Simulation summary

formula & space group & method & result \\
\hline
O6TeZn3 & C2/c, monoclinic & DFT (r2SCAN) & density-of-states mass of conduction electrons 0.28 m_e; effective density of states in the conduction band at 300 K 3.7e+18 cm^-3; energy difference between the first and second conduction bands 2.42 eV; hole effective mass mh* 2.3 m_e; density of states effective mass of holes 2.9 m_e; effective valence band density of states (300 K) 1.3e+20 cm^-3 \\
F7HgNa2Ni & Imma, orthorhombic & r2SCAN+U & density-of-states mass of conduction electrons 7.3 m_e; effective density of states in the conduction band at 300 K 4.9e+20 cm^-3; E(next same-spin CB) − E(lowest CB) 0.06 eV; hole effective mass mh* 2.8 m_e; density of states effective mass of holes 8.8 m_e; effective valence band density of states (300 K) 6.5e+20 cm^-3 \\
anti-Ruddlesden–Popper Ba4As2O & I4/mmm & r2SCAN+rVV10 & density-of-states mass of conduction electrons 0.33 m_e; effective density of states in the conduction band at 300 K 4.7e+18 cm^-3; energy difference between the first and second conduction bands 0.51 eV; hole effective mass mh* 0.45 m_e; density of states effective mass of holes 0.99 m_e; effective valence band density of states (300 K) 2.5e+19 cm^-3 \\
SrCrF5 & P212121 & r2SCAN+U & density-of-states mass of conduction electrons 27 m_e; effective density of states in the conduction band at 300 K 3.6e+21 cm^-3; E(next same-spin CB) − E(lowest CB) 0.00 eV; hole effective mass mh* 26 m_e; density of states effective mass of holes 23 m_e; effective valence band density of states (300 K) 2.8e+21 cm^-3 \\
BeNaSb & P63/mmc, hexagonal & DFT (r2SCAN) & density-of-states mass of conduction electrons 2.1 m_e; effective density of states in the conduction band at 300 K 7.5e+19 cm^-3; energy difference between the first and second conduction bands 0.41 eV; hole effective mass mh* 0.42 m_e; density of states effective mass of holes 1.1 m_e; effective valence band density of states (300 K) 3e+19 cm^-3 \\
BaMnTcO6 & P312 & r2SCAN+U & density-of-states mass of conduction electrons 8.1 m_e; effective density of states in the conduction band at 300 K 5.8e+20 cm^-3; E(next same-spin CB) − E(lowest CB) 0.00 eV; hole effective mass mh* 42 m_e; density of states effective mass of holes 28 m_e; effective valence band density of states (300 K) 3.7e+21 cm^-3 \\
Cl2F5Fr3Hg2 & I4/mmm, tetragonal & r2SCAN+rVV10 & density-of-states mass of conduction electrons 0.45 m_e; effective density of states in the conduction band at 300 K 7.5e+18 cm^-3; energy difference between the first and second conduction bands 1.50 eV; hole effective mass mh* 2.7 m_e; density of states effective mass of holes 3.7 m_e; effective valence band density of states (300 K) 1.8e+20 cm^-3 \\
Ag3ITe & R3, rhombohedral & r2SCAN+rVV10 & density-of-states mass of conduction electrons 0.35 m_e; effective density of states in the conduction band at 300 K 5.2e+18 cm^-3; energy difference between the first and second conduction bands 0.93 eV; hole effective mass mh* 0.90 m_e; density of states effective mass of holes 2.0 m_e; effective valence band density of states (300 K) 7.1e+19 cm^-3 \\
F11Ge2Sr & Ima2, orthorhombic & DFT (r2SCAN) & density-of-states mass of conduction electrons 14 m_e; effective density of states in the conduction band at 300 K 1.3e+21 cm^-3; hole effective mass mh* 4.8 m_e; density of states effective mass of holes 5.0 m_e; effective valence band density of states (300 K) 2.8e+20 cm^-3; E(VB) − E(VB−1) in the spin channel of the valence-band maximum 0.01 eV \\
GeO4Sn & I41md, tetragonal & DFT (r2SCAN) & density-of-states mass of conduction electrons 0.24 m_e; effective density of states in the conduction band at 300 K 2.9e+18 cm^-3; energy difference between the first and second conduction bands 3.44 eV; hole effective mass mh* 1.5 m_e; density of states effective mass of holes 1.5 m_e; effective valence band density of states (300 K) 4.5e+19 cm^-3 \\
CaMnO12Sr3Ti3 & Pma2, orthorhombic & r2SCAN+U & density-of-states mass of conduction electrons 1.2 m_e; effective density of states in the conduction band at 300 K 3.2e+19 cm^-3; E(next same-spin CB) − E(lowest CB) 0.00 eV; hole effective mass mh* 1.9 m_e; density of states effective mass of holes 4.7 m_e; effective valence band density of states (300 K) 2.6e+20 cm^-3 \\
C12H24HgI2O6 & C2/m, monoclinic & r2SCAN+rVV10 & density-of-states mass of conduction electrons 2.2 m_e; effective density of states in the conduction band at 300 K 8.4e+19 cm^-3; energy difference between the first and second conduction bands 2.29 eV; hole effective mass mh* 7.7 m_e; density of states effective mass of holes 13 m_e; effective valence band density of states (300 K) 1.1e+21 cm^-3 \\
Rb2SiTeSe2 & C2/m & r2SCAN+rVV10 & density-of-states mass of conduction electrons 0.92 m_e; effective density of states in the conduction band at 300 K 2.2e+19 cm^-3; energy difference between the first and second conduction bands 0.84 eV; hole effective mass mh* 1.2 m_e; density of states effective mass of holes 1.2 m_e; effective valence band density of states (300 K) 3.2e+19 cm^-3 \\
AlCOSc & P63mc, hexagonal & DFT (r2SCAN) & density-of-states mass of conduction electrons 2.0 m_e; effective density of states in the conduction band at 300 K 7e+19 cm^-3; energy difference between the first and second conduction bands 0.07 eV; hole effective mass mh* 0.91 m_e; density of states effective mass of holes 1.8 m_e; effective valence band density of states (300 K) 6.3e+19 cm^-3 \\
Cl6CrMgRb & P312, trigonal & r2SCAN+U+rVV10 & density-of-states mass of conduction electrons 9.8 m_e; effective density of states in the conduction band at 300 K 7.7e+20 cm^-3; E(next same-spin CB) − E(lowest CB) 0.00 eV; separation between the spin-up and spin-down conduction band minima 1.29 eV; hole effective mass mh* 8.6 m_e; density of states effective mass of holes 5.5 m_e \\
orthorhombic perovskite CrLaO3 & - & r2SCAN+U & density-of-states mass of conduction electrons 3.5 m_e; effective density of states in the conduction band at 300 K 1.7e+20 cm^-3; E(next same-spin CB) − E(lowest CB) 0.00 eV; hole effective mass mh* 4.9 m_e; density of states effective mass of holes 9.3 m_e; effective valence band density of states (300 K) 7.1e+20 cm^-3 \\